DFT results

When a (100)-oriented surface of TiN (titanium nitride) is calculated with r²SCAN, the DFT-r2SCAN CO adsorption energy is -0.749 eV.